Computed values

At the HSE06 level, the (110) surface of Sr4CaTe5 [I4/mmm] (ending in Sr4CaTe5 over Sr4CaTe5, from the bulk band edges) shows a surface ionization energy of 4.86 eV.
At the r2SCAN level, the (100) face of TlH2PO4 [P21/c, no. 14] (terminated by a half-occupied layer of H over O, from the bulk band edges) shows a surface ionization energy of 6.66 eV.
At the HSE06 level, the (10-12) surface of CaMgMnF6 [P-31c] (ending in F over F and F, from the bulk band edges) shows a surface ionization energy of 7.90 eV.
According to HSE06, the (001) face of 6H-perovskite Ba3BiRu2O9 (terminated by a half-occupied layer of Bi over O, from the bulk band edges) has a surface ionization energy of 4.13 eV.
At the r2SCAN level, the (111) face of cubic GaMo4Se8 (terminated by Ga over Se, from the bulk band edges) shows a surface ionization energy of 5.61 eV.
According to r2SCAN, the (11-20) surface of CdAlSbSe [R3m] has a surface ionization energy of 5.35 eV.
At the r2SCAN level, the (100) face of Ag2HgGeO4 [Fmm2, no. 42] shows a surface ionization energy of 6.22 eV.
According to HSE06, the (0001) face of GeAs4Te7 [P-3m1, no. 164] (terminated by Te over As, Te and Ge, from the bulk band edges) has a surface ionization energy of 4.73 eV.
According to PBEsol, the (100) face of Mg2AgAlSe4 [I-42m, no. 121] (thickness t = 5.9 Å) has a surface ionization energy of 5.77 eV.
According to PBEsol, the (10-10) face of 4H-SiC (5.3-Å-thick slab passivated with hydrogen) has a surface ionization energy of 5.08 eV.
According to r²SCAN+U, the (001) surface of TaVO4 [C2/m] (ending in 2 O over VO, from the bulk band edges) has a surface ionization energy of 5.25 eV.
At the PBEsol level, the (100) face of ordered PbSe0.4Te0.6 [Immm, no. 71] (thickness t = 8.9 Å) (remark: doubtful: the cells may differ in a second way, such as a distortion that only some of them made, so their differences needn't come from the stated change) shows a surface ionization energy of 4.63 eV.
According to r2SCAN, the (331) face of BiAlO4 [Cmmm, no. 65] (terminated by O over BiAlO2, from the bulk band edges) has a surface ionization energy of 7.43 eV.
According to r2SCAN, the (100) face of ordered ZnSiAs0.5P1.5 [C2, no. 5] (terminated by a half-occupied layer of P over ZnSi, from the bulk band edges) has a surface ionization energy of 5.81 eV.